Cs₂IF₇ [C2/c, No. 15] by r2SCAN meta-GGA → energy above hull 0.0 meV/atom, cohesive energy 3.13 eV/atom, density 4.54 g/cm³, formation energy with spin-orbit coupling -2.243 eV/atom